DFT results

When Ti<sub>3</sub>PdO in #140 is calculated with DFT-r2SCAN, the energy above hull is 20 meV/atom, the cohesive energy is 5.61 eV/atom, the states at Fermi level is 0.67 per eV per atom, the unenhanced Sommerfeld coefficient is 7.85 mJ/(mol K²) and the density is 6.47 g/cm³.